We ran r²SCAN on CuHgTeI in R3m and found that its least direct gap in r2SCAN, from whose bands the model starts is 0.41 eV.